First-principles data

| formula | space group | system | theory | volume at 300 K by SCPH in a learned potential [Å³ per atom] |
|---|---|---|---|---|
| KSiBO4 | No. 216 | temperature: 300 | PET-MAD, anharmonic (SCPH), at 300 K, on a structure that the potential relaxed and DFT didn't | 12.66 |
| Sn3CuSbTe5 | No. 160 | temperature: 300 | PET-OMAD, anharmonic (SCPH), at 300 K (on a structure that the potential relaxed and DFT didn't) | 29.13 |